Within r²SCAN, ordered In$_{4.5}$Ga$_{0.5}$Pb (P4/mmm, #123) (+1% (010) biaxial strain) (remark: doubtful: the k-mesh, or the interpolation on it, may be too coarse) is found to have a shortest Ga–neighbor distance in the first coordination shell of 3.152 Å, a longest center-to-vertex distance in the Ga coordination polyhedron of 3.590 Å and a perpendicular strain ε$_{⊥}$ along the (010) normal of -1.194 %.